Simulation summary

According to r²SCAN+rVV10, Mn2Sc2S5 (C2221) has a density of 3.37 g/cm³, an energy above competing phases of 23 meV/atom and a cohesive energy of 5.12 eV/atom.